Computed values

At the r²SCAN+rVV10 level, CsGaTe3Yb (Cmcm) shows a magnetization M of 0.04 μB/atom. According to r²SCAN+U, CaCuMg6O8 (P4/mmm) has a magnetization M of 0.00 μB/atom. At the DFT (r2SCAN) level, BeAl2C2 (P-3m1) shows a ρ_calc of 2.93 g cm⁻³ and an atomization energy per atom of 5.06 eV atom⁻¹. At the hybrid DFT (HSE06) level, a complex of Mg on the Hf site and H at an interstitial site (Mg_{Hf}–H_{i}) in baddeleyite-type HfO2 (remark: the host may rearrange around Mg_Hf–H_i(+1)) shows an Eb (isolated defects minus complex) for (Mg_{Hf}–H_{i})[+] from Mg_{Hf}[0] + H_{i}[+] of 0.46 eV. According to r²SCAN + spin-orbit coupling, electrons in YNbO4 (P2/c) has a (S²σ/τ)_max at T = 300 K of 11 ×10¹⁰ W/(m K² s), a (S²σ/τ)_max at T = 600 K of 20 ×10¹⁰ W/(m K² s) and a (S²σ/τ)_max at T = 900 K of 24 ×10¹⁰ W/(m K² s). According to DFT (r2SCAN), the (011) surface plane of CSiZr3 (Cmcm) (2 Zr termination above Zr) has a mean in-plane tensile surface stress of 2.4 N/m. At the DFT (r2SCAN) level, BaCuGeSi2Sr (Fmmm) shows a volume of 24.5 Å3/atom. At the DFT (r2SCAN) level, Ti4C2BiS (P-6m2) shows a product of resistivity and electron mean free path along the least favourable axis of 45.6 ×10⁻¹⁶ Ω m². At the DFT (r2SCAN) level, Al2Fe (Pnma) shows a shear modulus μ of 78.2 GPa, a tensile modulus of 191 GPa, a Poisson's ratio of 0.22, a ρ_calc of 4.60 g cm⁻³, a bulk modulus of 114 GPa and an elastic anisotropy index Aᵁ of 0.60. According to DFT (r2SCAN), YTi4Ir5 (P4/mmm) has a bare intraband plasma frequency ħω_p of 3.71 eV, a lowest principal unscreened plasma frequency of 1.53 eV, an energy of the lowest plasmon mode of 12.21 eV, a solar-weighted absorptance of an optically thick sample of 44 %, a VLT (10 nm film) of 22 % and a width of the photon-energy range with hyperbolic dispersion of 0.00 eV. According to DFT (r2SCAN), AsIn4N3 (P3m1) has a theoretical band gap Eg of 0.00 eV. According to r²SCAN+rVV10, Rb2KEuCl6 (R-3m) has a magnetization M of 0.60 μB/atom.